Calculated properties

r2SCAN predicts that HfLiS₄Y (space group Imma) has a convex hull distance ΔE_hull of 0.0 meV atom⁻¹, an atomisation energy per atom of 5.40 eV/atom, a theoretical density of 4.15 g/cm3 and a formation energy with SOC of -1.991 eV/atom.
r2SCAN+U predicts that F₆PuRb₃ (space group P2₁/c) has an average partial charge on rubidium by Bader partitioning of 0.91 e, an average partial charge on plutonium by Bader partitioning of 2.27 e and an average partial charge on fluorine by Bader partitioning of -0.83 e.
PET-OMAD-S (machine-learned potential) predicts that MgLaPdAg (space group R3m) has a lowest zone-center optical phonon frequency (negative if imaginary) of 79.89 cm^-1.
r2SCAN predicts that Pd₅Pt₄Zn₄ (space group I4/m) has a N(EF) with SOC of 0.54 per eV per atom.
r2SCAN predicts that Mg₃Ni₂Sc₂ (space group Cmmm) has a N(EF) of 0.50 per eV per atom.
r2SCAN predicts that B₄CsO₆ (space group Pbam) has a cell volume per atom of 15 Å^3/atom.
r2SCAN gives the random-alloy phase of FeₓNb₁₋ₓB (x = 0.5) (space group Cmcm) an alloy formation energy relative to the end members of 142.8 meV atom⁻¹, a solid-solution interaction parameter W of 1.142 eV per shared site, a net magnetic spin moment μ_spin of 0.60 Bohr magnetons per atom, a theoretical density of 7.02 g/cm3 and a V/V_Vegard − 1 of 4.4 %.
r2SCAN gives Ag₄CaLa (space group F-43m) an interband imaginary permittivity ε″ at 3 eV of 6.7 and an interband imaginary permittivity ε″ at 5 eV of 5.5.